Calculated properties

amorphous Zr54Ta27Hf19 oxide by r²SCAN+rVV10 (remark: a learned potential made the glass) -> harmonic specific heat at 500 K 0.419 J/(g K), harmonic specific heat at 600 K 0.433 J/(g K)
amorphous Zn50Ga27Si17Ge6 oxide by r²SCAN+rVV10 (remark: a learned potential made the glass) -> harmonic specific heat at 100 K 0.234 J/(g K), harmonic specific heat at 150 K 0.336 J/(g K), harmonic specific heat at 200 K 0.416 J/(g K), harmonic specific heat at 250 K 0.477 J/(g K), harmonic specific heat at room temperature 0.523 J/(g K), harmonic specific heat at 400 K 0.586 J/(g K)